Co1 Rh2 Ru1 (P4/mmm); DFT-PBEsol; total moment μ_tot 1.90 μB per formula unit